{"compound": "MgFeRh2C", "space_group": "P4/mmm", "method": "r2SCAN", "unit cell volume (Z = 1) [Å³]": 63.60, "volume per atom [Å³]": 12.72}
{"compound": "W7Ir", "space_group": "Pm-3", "method": "r2SCAN", "cell volume V (Z = 1) [Å³]": 126.3}
{"compound": "AgAsSe2", "space_group": "R-3m", "method": "revPBE", "unit-cell volume (hexagonal axes, 12 atoms) [Å³]": 269.2, "volume per atom [Å³]": 22.43}
{"compound": "PSBr3", "space_group": "Pnma", "method": "r2SCAN+D4", "cell volume V (Z = 4) [Å³]": 675.4}
{"compound": "ZnNbCl7", "space_group": "P1", "method": "r2SCAN+D4", "volume of the conventional unit cell [Å³]": 233.5, "number of atoms in the cell": 9}
{"compound": "Li4Fe3NiO8", "space_group": "R-3m", "method": "PBEsol", "unit cell volume (hexagonal axes, Z = 3) [Å³]": 387.6}
{"compound": "NaCuC2", "space_group": "P4/mmm", "method": "LDA+SOC", "cell volume V (Z = 1) [Å³]": 63.68}
{"compound": "SrZrO3", "space_group": "R3m", "method": "LAK", "volume of the conventional unit cell (hexagonal axes) [Å³]": 219.3, "number of formula units Z": 3, "volume per atom [Å³]": 14.62}
{"compound": "Hg2CdTe2Se", "space_group": "Cmc21", "method": "r2SCAN+rVV10", "volume of the unit cell [Å³]": 782.4, "number of atoms in the cell": 24, "volume per atom [Å³]": 32.60}
{"compound": "Ag2ZnSnTe4", "space_group": "I-42m", "method": "PET-OMat-S (machine-learned potential)", "unit cell volume [Å³]": 530.7, "number of atoms in the cell": 16}
{"compound": "TiNb6In", "space_group": "Amm2", "method": "r2SCAN", "unit cell volume [Å³]": 292.4, "number of atoms in the cell": 16}
{"compound": "Ba2GaSbO6", "space_group": "Fm-3m", "method": "HSE06", "cell volume V (Z = 4) [Å³]": 521.4}
{"compound": "TiRh4Al5", "space_group": "P4/mmm", "method": "PBEsol", "volume of the unit cell [Å³]": 136.9, "number of atoms in the cell": 10}
{"compound": "Y2Pd5Pt", "space_group": "Pbam", "method": "r2SCAN", "unit cell volume [Å³]": 274.9, "number of formula units Z": 2}
{"compound": "V2GaC", "space_group": "R3m", "method": "PET-OMat-S (machine-learned potential)", "cell volume V (hexagonal axes) [Å³]": 144.0, "number of atoms in the cell": 12}
{"compound": "AlZrZn2", "space_group": "Amm2", "method": "LDA", "cell volume V (Z = 2) [Å³]": 129.0}
{"compound": "Ag2HgSnSe4", "space_group": "I-42m", "method": "r2SCAN+rVV10", "cell volume [Å³]": 443.5, "number of formula units Z": 2}
{"compound": "Pt5CoAl4", "space_group": "P4/mmm", "method": "BEEF-vdW", "remark": "doubtful: it relaxed to a cell whose proportions differ from the given one's by over 8%", "unit-cell volume (Z = 1) [Å³]": 146.4}
{"compound": "InTaO2", "space_group": "Pmm2", "method": "r2SCAN", "conventional cell volume [Å³]": 1370, "number of atoms in the cell": 80}
{"compound": "CdFeVO5", "space_group": "C2/c", "method": "r2SCAN+U", "volume of the unit cell (32 atoms) [Å³]": 414.4}
{"compound": "Lu6Bi2O", "space_group": "Fm-3m", "method": "PBEsol", "cell volume [Å³]": 828.1, "number of atoms in the cell": 36, "volume per atom [Å³]": 23.00}
{"compound": "V8Pt", "space_group": "I4/mmm", "method": "r2SCAN", "unit cell volume (18 atoms) [Å³]": 240.8}
{"compound": "UNi5", "space_group": "F-43m", "method": "r2SCAN", "unit cell volume [Å³]": 300.2, "number of atoms in the cell": 24, "volume per atom [Å³]": 12.51}
{"compound": "RePd9", "space_group": "P-6m2", "method": "LDA", "volume of the unit cell [Å³]": 142.5, "number of atoms in the cell": 10, "volume per atom [Å³]": 14.25}
{"compound": "HfSnSi2O8", "space_group": "Pmmm", "method": "PBEsol", "unit cell volume (Z = 1) [Å³]": 120.3}
{"compound": "LaAsS", "space_group": "Pnma", "method": "PBE", "unit cell volume [Å³]": 288.6, "number of atoms in the cell": 12}
{"compound": "PuBr3", "space_group": "Cmcm", "method": "rVV10", "volume of the unit cell (Z = 4) [Å³]": 480.3, "volume per atom [Å³]": 30.02}
{"compound": "BaMg2LaNi", "space_group": "P4/mmm", "method": "AM05", "unit cell volume (5 atoms) [Å³]": 140.6}
{"compound": "Sn8S3SeTe4", "space_group": "R-3m", "method": "PBEsol", "unit cell volume (hexagonal axes) [Å³]": 1317, "number of formula units Z": 3, "volume per atom [Å³]": 27.44}
{"compound": "RbKFe2F6", "space_group": "I422", "method": "r2SCAN+U", "volume of the conventional unit cell [Å³]": 286.0, "number of formula units Z": 2}
{"compound": "Cs2ThBr2Cl3I", "space_group": "Fmm2", "method": "r2SCAN+D3(BJ)", "volume of the unit cell (36 atoms) [Å³]": 1389}
{"compound": "AgMnAs2O7", "space_group": "C2", "method": "HSE06", "unit cell volume (22 atoms) [Å³]": 277.2}